DFT results

hexagonal Ni$_{3}$Sn (P6$_{3}$/mmc), biaxial ε$_{∥}$ = +1.6%, (10$\bar{1}$0) plane by LDA -> lowest optical phonon at the zone centre (negative if imaginary) 101.1 cm⁻¹
tetragonal Cd$_{5}$SSe$_{4}$ (I$\bar{4}$) by Stillinger-Weber (force field) -> lowest optical phonon at the zone centre (negative if imaginary) 99.90 cm⁻¹
orthorhombic CuMn$_{2}$O$_{4}$ (Imma) by r2SCAN+U -> magnetisation 1.09 T
tetragonal NiPd$_{9}$Pt$_{2}$ (P4/mmm) by r²SCAN -> net moment 0.41 μB/atom
rhombohedral CoPdSi$_{4}$ (R$\bar{3}$m) by PET-OMat-S (machine-learned potential) (remark: without LO-TO splitting) -> top optical phonon 360 cm-1
orthorhombic LaAgO$_{3}$ (Pbcm), n-type carriers by r2SCAN with spin–orbit coupling (remark: The undoped crystal's own electrons and holes change the coefficient by 10 μV/K or more up to 10¹⁸ per cm³ at 900 K, and the second set's often at heavier doping and lower temperature too. Those values hang on the gap, and on giving electrons and holes the same relaxation time. r2SCAN usually makes a gap too narrow) -> highest power factor over relaxation time (300 K) 14 ×10¹⁰ W/(m K² s), highest power factor over relaxation time (600 K) 26 ×10¹⁰ W/(m K² s), highest power factor over relaxation time (900 K) 33 ×10¹⁰ W/(m K² s)
orthorhombic WCoB (Pnma) by HSE06 with spin–orbit coupling -> undoped Seebeck coefficient (a, 300 K) -24 μV/K, undoped Seebeck coefficient (a, 600 K) -38 μV/K, undoped Seebeck coefficient (a, 900 K) -38 μV/K, undoped Seebeck coefficient (b, 300 K) -3 μV/K, undoped Seebeck coefficient (b, 600 K) -5 μV/K, undoped Seebeck coefficient (b, 900 K) -4 μV/K
orthorhombic Y$_{4}$Te$_{3}$S (Cmmm) by HSE06 -> calculated band gap 0.00 eV
trigonal MgCd$_{3}$SeTe$_{3}$ (P3m1) by PBEsol -> bulk modulus 42 GPa
Mo2MnB2 (Immm) by r²SCAN -> field gradient Vzz (Mo) 1.75 ×10²¹ V/m², field gradient's asymmetry (Mo) 0.60, quadrupole coupling size (Mo) 0.929 MHz, highest NQR line (Mo) 0.262 MHz, field gradient Vzz (Mn) 0.38 ×10²¹ V/m², field gradient's asymmetry (Mn) 0.94
orthorhombic ZrMo$_{2}$O$_{8}$ (Pmn2$_{1}$), biaxial ε$_{∥}$ = -0.8%, (001) plane by r2SCAN+D3(BJ)-ATM -> calculated smallest direct gap 3.758 eV
tetragonal AgCuAl(100) (I4mm), film 7.8 angstroms in thickness by r2SCAN+D3(BJ) -> work function 4.11 eV
monoclinic K$_{2}$CdSeS (P2$_{1}$/m) by r2SCAN+rVV10 -> mean electron mass 0.29 m_e
orthorhombic BaCaAg$_{10}$ (Pmmm) by r²SCAN -> permittivity at 633 nm (ε1) -13, permittivity at 633 nm (ε2) 7.1
monoclinic CaCd$_{2}$S$_{3}$ (C2/m) by HSE06 -> calculated smallest direct gap 2.727 eV, hole mass (harmonic mean over directions) 0.491 m_e, shear modulus (Hill average) 33.69 GPa, Young's modulus (Hill average) 87.48 GPa, Poisson's ratio (Hill average) 0.298, longitudinal speed of sound in a polycrystal 4.988 km/s
monoclinic Y$_{2}$AgP$_{2}$O (C2/m) by HSE06 with spin–orbit coupling -> undoped conductivity over relaxation time (best conducting, 300 K) 0.0040 ×10¹⁸ per Ω m s, undoped conductivity over relaxation time (best conducting, 600 K) 0.40 ×10¹⁸ per Ω m s, undoped conductivity over relaxation time (best conducting, 900 K) 2.2 ×10¹⁸ per Ω m s, undoped conductivity over relaxation time (second, 300 K) 0.0024 ×10¹⁸ per Ω m s, undoped conductivity over relaxation time (second, 600 K) 0.20 ×10¹⁸ per Ω m s, undoped conductivity over relaxation time (second, 900 K) 1.0 ×10¹⁸ per Ω m s
monoclinic Ag$_{2}$HgSnS$_{2}$Se$_{2}$ (Cm) by PET-OMat-S (machine-learned potential) -> bulk modulus 46 GPa
trigonal Mn$_{2}$TiO$_{6}$(10$\bar{1}$1) (P$\bar{3}$1m), O-terminated, with O and Mn beneath by r2SCAN+U -> outer atoms move out from slab middle (O) -0.03 Å
InGaSSe (P63mc), +1.5% shear strain between [1-100] and [0001] by r2SCAN+D3(BJ) -> lowest optical phonon at the zone centre (negative if imaginary) 17.65 cm⁻¹
RbSc2Cl7 (Cmmm) by r²SCAN -> lowest optical phonon at the zone centre (negative if imaginary) 44.25 cm⁻¹, mean electronic relative permittivity 3.449, long-wavelength refractive index (mean over directions) 1.857
SrCaBiI (R-3m) by r2SCAN+rVV10 -> electrons per atom (filled shells, Bi 6s) 1.8, band centre from the valence band top (filled shells, Bi 6s) -9.23 eV, electrons per atom (filled shells, Bi 6p) 5.0, band centre from the valence band top (filled shells, Bi 6p) -0.55 eV, electrons per atom (filled shells, I 5p) 5.7, band centre from the valence band top (filled shells, I 5p) -2.54 eV
cubic K$_{3}$Ca$_{12}$Bi$_{4}$Se$_{3}$Br$_{9}$ (Pm$\bar{3}$n), $\mathrm{Na_{Ca}}$ defect by the study of a defect (r2SCAN, against HSE06's band edges, with one trapped carrier's self-interaction removed) -> defect's formation energy in mid-gap, under the growth that favours it 0.30 eV
B-Ta$_{2}$O$_{5}$ (C2/c), $\mathrm{Ga_{Ta}}$ defect, under the most favorable growth conditions for the defect by r2SCAN with HSE06 band edges (remark: further charges may be stable) -> formation energy with Fermi level at valence band top (charge 0) 4.01 eV, formation energy with Fermi level at valence band top (charge -1) 4.86 eV, formation energy with Fermi level at valence band top (charge -2) 6.09 eV
tetragonal La$_{2}$AuAl (P4/mmm) by r²SCAN -> interband ε2 (0.5 eV) 29, interband ε2 (0.75 eV) 33, interband ε2 (1 eV) 32, interband ε2 (1.25 eV) 37, interband ε2 (1.5 eV) 35, interband ε2 (2 eV) 22
tetragonal BaSrZrS$_{4}$ (I4mm) by r2SCAN and r2SCAN+rVV10 (remark: has imaginary modes) -> electronic permittivity 6.47, refractive index 2.54, birefringence 0.132, reflectance below the gap 0.190, electronic polarisability 29.0 Å³ per formula unit, highest polar longitudinal frequency 455 cm-1
tetragonal VPd$_{3}$ (I4/mmm) by r²SCAN -> resistivity times mean free path along worst axis 22.5 ×10⁻¹⁶ Ω m²
cubic AcIr$_{2}$ (Fd$\bar{3}$m) by r²SCAN -> shear modulus 61 GPa, Young's modulus 163 GPa
monoclinic CsRbSiSeS$_{2}$ (C2/m) by HSE06 -> calculated least direct gap 3.74 eV, calculated band gap with spin-orbit coupling 3.63 eV
monoclinic YBO$_{3}$ by HSE06 -> calculated band gap 7.20 eV
orthorhombic CrRhNi$_{2}$ (F222), biaxial ε$_{∥}$ = -2.4%, (001) plane by PBEsol (remark: doubtful: it relaxed to a cell whose proportions differ from the given one's by over 8%) -> reflectance at 589 nm 75.56 %, refractive index at 589 nm 3.687, extinction coefficient at 589 nm 6.194, refractive index at 193 nm 0.899, extinction coefficient at 193 nm 2.079
tetragonal TiNbMnFe (P4mm) by r2SCAN with spin–orbit coupling -> orbital moments (spins along a, Mn) 0.002 μB
Ba3Rh7B2 (R-3m) by r²SCAN -> volume 17.5 Å³/atom